Simulation summary

At the r2SCAN+rVV10 level, the ordered Mg$_{0.75}$Zn$_{0.25}$S (1 1 0) surface (P-43m, cubic) shows a γ$_{surf}$ of 0.74 J/m2.

At the DFT-r2SCAN level, NiPd$_{6}$Sn (P4/mmm, tetragonal) shows a N(E$_{F}$) of 0.90 per eV per atom.

At the rVV10 level, C$_{10}$H$_{10}$O$_{4}$S$_{2}$ (P-1, triclinic) (under 8 GPa pressure) shows a calculated lowest direct bandgap of 2.687 eV.

According to r2SCAN with the coupling to phonons, Dy$_{6}$ErS$_{8}$ (Fm-3m, cubic) has a γ (r2SCAN) of 14.85 mJ/(mol K²).

According to r2SCAN-L, Mg$_{2}$Cu$_{3}$P (R-3m, rhombohedral) (lattice fixed to that of Mg$_{2}$Cu$_{3}$As) has a DOS within ~0.2 eV of E$_{F}$ of 0.278 states/eV per atom.

At the r2SCAN+rVV10 level, Ba$_{2}$SrTi$_{2}$O$_{7}$ (I4/mmm, tetragonal) shows a heat of formation of -3.42 eV/atom.

At the r2SCAN+U level, Bi$_{2}$FeTiO$_{6}$ (P2$_{1}$/c, monoclinic) shows a zz component of the Bi electric-field-gradient tensor in its principal axis system of -11.0 ×10²¹ V/m², a bismuth electric field gradient (EFG) asymmetry parameter of 0.59, a Bi quadrupolar coupling constant C$_{Q}$ (absolute value) of 113 MHz, a max. NQR freq. (Bi) of 18.2 MHz, a zz component of the Fe electric-field-gradient tensor in its principal axis system of 15.8 ×10²¹ V/m² and an iron electric field gradient (EFG) asymmetry parameter of 0.41.

According to MACE-MPA-0 (machine-learned potential), Ag$_{3}$AuIn$_{4}$Sn$_{4}$ (P-43m, cubic) has a heat of formation of -0.06 eV/atom.

At the DFT-r2SCAN level, Hf$_{2}$Cu$_{5}$Zn$_{5}$ (Pmmm, orthorhombic) shows a ρ × λ (worst axis) of 25.0 ×10⁻¹⁶ Ω m².

According to r2SCAN+rVV10, Hf substituting for Pb in rock-salt PbSe (Fm-3m) (1 in 16) (remark: doubtful) has an energy of substitution of -0.26 eV.

According to DFT-r2SCAN, La$_{4}$YMg$_{5}$ (P4/mmm, tetragonal) has an average La Bader charge of 0.63 e, an average Y Bader charge of 0.95 e and an average Mg Bader charge of -0.70 e.

At the DFT-r2SCAN level, Gd$_{2}$MgTl (Fm-3m, cubic) shows a net magnetization of 0.00 μB/atom.

At the DFT-r2SCAN level, the Mg$_{2}$PdAl (0001) surface (P6$_{3}$/mmc, hexagonal) (8.6-Å-thick slab) shows a DOS within ~0.2 eV of E$_{F}$ of 0.281 states/eV per atom.

According to DFT-HSE06, ordered Co$_{3}$Al$_{0.5}$Ga$_{0.5}$Si$_{2}$ (P6/mmm, hexagonal) (remark: doubtful) has an average volume per atom of 12.7 A^3/atom.

At the DFT-r2SCAN level, ordered Sr$_{0.5}$Ca$_{0.5}$SnO$_{3}$ (Pmn2$_{1}$, orthorhombic) (remark: signs depend on the cell's orientation) shows an optical-phonon contribution to the Pockels tensor element r$_{33}$ of -0.33 pm/V, an optical-phonon contribution to the Pockels tensor element r$_{51}$ of 0.41 pm/V, an optical-phonon contribution to the Pockels tensor element r$_{23}$ of 0.17 pm/V, an optical-phonon contribution to the Pockels tensor element r$_{42}$ of 0.11 pm/V and an optical-phonon contribution to the Pockels tensor element r$_{13}$ of 0.11 pm/V.

At the DFT-r2SCAN level, Hf$_{3}$CP$_{2}$ (P-3m1, trigonal) shows a volume-normalised absorption cross-section of a small spherical particle in water over 400–700 nm of 16 μm²/μm³ and a volume-normalised absorption cross-section of a small spherical particle in water over 700–1350 nm of 9.6 μm²/μm³.

According to rev-vdW-DF2, AgZn$_{8}$Sb$_{16}$F$_{63}$ (Cm, monoclinic) has a net magnetization of 0.00 μB/atom.

According to DFT-HSE06, NaHSe (sodium hydroselenide) (Ama2, orthorhombic) has a calculated E$_{g}$ of 3.64 eV.

According to r2SCAN+U, cubic strontium nickel tungstate has an average volume of strontium atoms by Bader partitioning of 15.9 Å^3, an average volume of nickel atoms by Bader partitioning of 8.2 Å^3, an average volume of tungsten atoms by Bader partitioning of 8.2 Å^3 and an average volume of oxygen atoms by Bader partitioning of 12.5 Å^3.

At the WC level, Rb$_{2}$Cs$_{2}$OBr$_{2}$ (I4/mmm, tetragonal) (remark: doubtful: it includes the strain energy of another functional's geometry) shows a heat of formation of -1.48 eV/atom.

According to r2SCAN with HSE06 band edges, $\mathrm{Ag_{In}}$ in tetragonal AIS (in the growth limit that most favours this defect) (remark: further charges may be stable) has a midgap formation energy of 1.16 eV.

At the DFT-PBEsol level, YSeO3F (P-1) shows a density ρ of 4.074 g cm⁻³, a mean NN distance of 1.865 Å, a unit-cell parameter a of 4.328 Å, a b-axis length of 6.482 Å, a c of 6.927 Å and a ⟨d⟩ from the Y site to its 7 NNs of 2.273 Å.

At the DFT-r2SCAN level, Gd$_{4}$GeO$_{8}$ (Pnma, orthorhombic) shows a germanium 4p occupation number per atom of 1.0, a band center ε_4p − E$_{VBM}$ of occupied Ge states of -4.35 eV, an oxygen 2p occupation number per atom of 4.9 and a band center ε_2p − E$_{VBM}$ of occupied O states of -2.16 eV.

According to DFT-r2SCAN, K$_{2}$MoO$_{4}$ (potassium molybdate(VI)) (C2/m, monoclinic) has a frequency of the highest polar LO mode of 912 cm^-1.

At the r2SCAN+rVV10 level, the (110) facet of Hg2Ge2As3P (C2, monoclinic) (As-terminated, with Ge beneath) shows a work function Φ of 5.18 eV.

According to DFT-r2SCAN, Cu$_{3}$(P$_{2}$O$_{7}$)$_{2}$ (P2$_{1}$/c, monoclinic) has a calculated E$_{g}$ of 0.00 eV.

At the DD-RSH-CAM level, $\mathrm{K_{Ba}}$ in Ba$_{3}$Sr$_{4}$O$_{7}$ (Immm, orthorhombic) (lattice site 4i, frac. coords [0, 0, 0.15]) (remark: further charges may be stable) shows a donor level (+/0) above E$_{v}$ of 1.12 eV, a donor level (+/0) below E$_{c}$ of 4.19 eV, an acceptor level (0/−) above E$_{v}$ of 1.44 eV and an acceptor level (0/−) below E$_{c}$ of 3.87 eV.

At the r2SCAN+rVV10 level, C$_{24}$H$_{20}$Mn$_{3}$N$_{10}$O$_{10}$ (P-1, triclinic) shows an elastic constant C$_{44}$ of 8.0 GPa, an elastic constant C$_{55}$ of 10.2 GPa, an elastic constant C$_{66}$ of 7.2 GPa, an elastic constant C$_{14}$ of -0.6 GPa, an elastic constant C$_{15}$ of -1.0 GPa and an elastic constant C$_{16}$ of 2.1 GPa.

At the r2SCAN + SOC level, CuHg2AlS4 (I-4) (remark: The undoped crystal's own electrons and holes change the coefficient by 10 μV/K or more up to 10¹⁹ per cm³ at 600 K and up to 10²⁰ at 900 K, and the second set's often at heavier doping and lower temperature too. Those values, of which some even have their sign reversed, hang on the gap, and on giving electrons and holes the same relaxation time. r2SCAN usually makes a gap too narrow. HSE06 gives these bands a gap of 1.33 eV) shows an undoped electrical conductivity over relaxation time at room temperature of 0.00018 ×10¹⁸ per Ω m s, an undoped electrical conductivity over relaxation time at 600 K of 0.061 ×10¹⁸ per Ω m s and an undoped electrical conductivity over relaxation time at 900 K of 0.52 ×10¹⁸ per Ω m s.

According to DFT-r2SCAN, W$_{4}$Cr$_{3}$ (P6/mmm, hexagonal) has a zz component of the Cr electric-field-gradient tensor in its principal axis system of -3.09 ×10²¹ V/m², a chromium electric field gradient (EFG) asymmetry parameter of 0.79, a Cr quadrupolar coupling constant C$_{Q}$ (absolute value) of 11.2 MHz and a max. NQR freq. (Cr) of 6.17 MHz.

At the LMBJ level, P2-sodium cobalt oxide (P6$_{3}$/mmc, hexagonal) ([1-100], [0001] shear strain component = +3%) shows a calculated E$_{g}$ of 4.63 eV.

At the HSE06 + SOC level, n-type carriers in BaSrMgSb$_{2}$ (Cmc2$_{1}$, orthorhombic) shows a maximum S²σ/τ at room temperature of 3.4 ×10¹⁰ W/(m K² s) and a maximum S²σ/τ at 600 K of 9.1 ×10¹⁰ W/(m K² s).